| Formula | Symmetry | Method | Remark | Formation enthalpy [eV atom⁻¹] |
|---|---|---|---|---|
| Mo2Hf2C3 | No. 160 | DFT (PBEsol) | - | -0.49 |
| Pb3Zn4Se7 | No. 8 | WC | doubtful: it includes the strain energy of another functional's geometry | -0.43 |
| ThNF | R-3m | r²SCAN+rVV10 | - | -3.15 |
| VGe | No. 198 | DFT (PBEsol) | - | -0.34 |
| Sm3ReO7 | No. 38 | DFT (r2SCAN) | - | -3.14 |
| K4H3F | No. 221 | DFT (r2SCAN) | - | -0.94 |
| Ac6AsP5 | C2/m | r²SCAN+rVV10 | - | -1.75 |
| ZnScInTe3 | No. 62 | r²SCAN+rVV10 | - | -0.80 |
| HfNb3Ru2Zn2 | I4mm | DFT (r2SCAN) | - | -0.18 |
| BaPt | No. 194 | DFT (r2SCAN) | - | -0.89 |
| Fe2Rh | No. 164 | DFT (r2SCAN) | - | -0.19 |
| K3B6O10Br | R3m | r²SCAN+rVV10 | - | -2.57 |